Compound & Symmetry & Theory & Remark & Result \\
\hline
NbNi$_{4}$Pt & F$\bar{4}$3m & r2SCAN meta-GGA & - & unit cell volume 291.8 Å³; number of atoms in the cell 24 \\
Sr2AlIrS5 & Pnma & r2SCAN meta-GGA & - & cell volume V 790.2 Å³; number of formula units Z 4 \\
ordered Ge$_{0.75}$Sn$_{0.25}$ & P3m1 & DFT (PBEsol) & - & cell volume V (4 atoms) 102.5 Å³ \\
Al$_{2}$As$_{3}$In$_{2}$P & R3m & r²SCAN+D3(BJ)-ATM & - & cell volume V (hexagonal axes) 591.8 Å³; number of atoms in the cell 24 \\
Ni3Sb & P63/mmc & DFT (PBEsol) & - & volume of the unit cell 99.55 Å³; number of formula units Z 2 \\
RaI2 & Fm-3m & r2SCAN meta-GGA & - & conventional cell volume 613.9 Å³; number of formula units Z 4; volume per atom 51.16 Å³ \\
Co$_{2}$SnZr$_{2}$ & P4/mbm & r2SCAN meta-GGA & - & unit cell volume 167.6 Å³; number of formula units Z 2 \\
rutile molybdenum dioxide & P4$_{2}$/mnm & MACE-MPA-0 (machine-learned potential) & - & unit-cell volume (Z = 2) 73.18 Å³; volume per atom 12.20 Å³ \\
Ba$_{2}$LaO$_{6}$Ru & R$\bar{3}$ & vdW-DF-cx & - & cell volume V (hexagonal axes) 467.5 Å³; number of atoms in the cell 30 \\
Fe$_{2}$OSe & I$\bar{4}$m2 & DFT-LDA & not the ground state; doubtful & conventional cell volume 94.47 Å³; number of atoms in the cell 8; volume per atom 11.81 Å³ \\
Be$_{2}$F$_{5}$K & P321 & DFT (PBE) & - & unit-cell volume 116.2 Å³; number of formula units Z 1; volume per atom 14.53 Å³ \\
Zr2Zn & I4/mmm & PET-OMAD-S (machine-learned potential) & - & unit cell volume 118.0 Å³; number of atoms in the cell 6 \\
Zn4MnSe4S & Imm2 & r2SCAN meta-GGA & - & unit cell volume (Z = 2) 450.0 Å³; volume per atom 22.50 Å³ \\
TaCo2B2 & Fmmm & DFT (PBEsol) & - & unit cell volume 188.0 Å³; number of formula units Z 4; volume per atom 9.402 Å³ \\
ordered ScHf$_{0.25}$Zr$_{0.75}$ & C2/m & r2SCAN meta-GGA & - & conventional cell volume 378.6 Å³; number of atoms in the cell 16 \\
ordered Sb$_{0.5}$As$_{2.5}$Ga$_{2}$ & I$\bar{4}$ & DFT (PBEsol) & - & volume of the conventional unit cell (20 atoms) 494.4 Å³ \\